DFT results

Q: What does LDA+U give for delafossite CoPdO₂?
A: The volume of the unit cell (hexagonal axes, 12 atoms) is 116.6 Å³ and the volume per atom is 9.715 Å³.

Q: What does RPBE give for LiH in Fm-3m?
A: The unit cell volume (Z = 4) is 67.28 Å³.

Task: estimate the r2SCAN+rVV10 result for Ag₂SiTe₃ in P2₁/c, no. 14.
Answer: volume of the unit cell (24 atoms) 688.3 Å³ and volume per atom 28.68 Å³

Task: estimate the PET-OMAD-S (machine-learned potential) result for Ga₃Ag₃Mg in R-3m, no. 166.
Answer: unit cell volume (hexagonal axes, 42 atoms) 771.3 Å³

Q: What does RPBE give for Gd5Si3 in P63/mcm?
A: The unit-cell volume is 420.5 Å³ and the number of formula units Z is 2.

Task: estimate the PET-OMat-S (machine-learned potential) result for ScSi₂ in Cmcm, no. 63.
Answer: unit-cell volume (12 atoms) 201.8 Å³

Q: What does r²SCAN give for AcN in P6₃mc, no. 186?
A: The unit cell volume is 99.82 Å³ and the number of atoms in the cell is 4.

Task: estimate the SevenNet-0 (machine-learned potential) result for tetragonal Ruddlesden-Popper Sr3Hf2O7 in I4/mmm.
Answer: volume of the unit cell (Z = 2) 359.1 Å³

Task: estimate the r2SCAN+rVV10 result for Mg₉Bi₂Te₆ in I2₁3, no. 199.
Answer: unit cell volume (68 atoms) 2146 Å³

Task: estimate the EAM (force field) result for NiFeMo₂Ti₁₂ in Cmmm, no. 65.
Answer: unit cell volume (32 atoms) 529.7 Å³

Q: What does r2SCANh give for Fe₂SiO₄ olivine?
A: The cell volume is 303.8 Å³, the number of formula units Z is 4 and the volume per atom is 10.85 Å³.

Q: What does HISS give for Ca₆Si₂SO in C2/m, no. 12?
A: The volume of the conventional unit cell (20 atoms) is 485.9 Å³.

Q: What does PBEsol give for BaZrTe3 in P63/mmc?
A: The conventional cell volume is 339.3 Å³ and the number of formula units Z is 2.

Q: What does GFN1-xTB (tight binding) give for Ga₅InB₂P₈ in R3m, no. 160?
A: The volume of the conventional unit cell (hexagonal axes, 48 atoms) is 971.6 Å³.

Q: What does PET-OMat-S (machine-learned potential) give for TiNb4N5 in C2/m?
A: The unit cell volume is 215.8 Å³ and the number of formula units Z is 2.

Task: estimate the r²SCAN result for Al₂Cu₃Pt₃ in Pmmm, no. 47.
Answer: volume of the conventional unit cell 107.3 Å³ and number of atoms in the cell 8

Task: estimate the r²SCAN result for PbIn₄AgNa in P4/mmm, no. 123.
Answer: cell volume V (7 atoms) 180.4 Å³

Q: What does r2SCAN+SOC give for Y₂Mg in P4/mmm, no. 123?
A: The unit cell volume (6 atoms) is 178.6 Å³.

Q: What does PET-OMat-S+D3(BJ) (machine-learned potential) give for BiCa₃Cl₃ in Pm-3m, no. 221?
A: The volume of the conventional unit cell (7 atoms) is 212.8 Å³ and the volume per atom is 30.40 Å³.

Task: estimate the MACE-MPA-0 (machine-learned potential) result for AlGaZn₂Y in Imm2, no. 44.
Answer: cell volume V (10 atoms) 185.1 Å³

Q: What does SevenNet-0 (machine-learned potential) give for Co₄Rh in I4/m, no. 87?
A: The cell volume V (Z = 2) is 114.6 Å³.

Q: What does r²SCAN give for Ga₂TiCd in P4/mmm, no. 123?
A: The unit cell volume is 66.76 Å³ and the number of formula units Z is 1.

Task: estimate the HSE06 result for BiKO₃ in Cmcm, no. 63.
Answer: conventional cell volume 303.0 Å³, number of atoms in the cell 20 and volume per atom 15.15 Å³

Q: What does PET-OMat-S (machine-learned potential) give for Al₃Ni₂Mn in P4/mmm, no. 123?
A: The cell volume is 74.28 Å³, the number of atoms in the cell is 6 and the volume per atom is 12.38 Å³.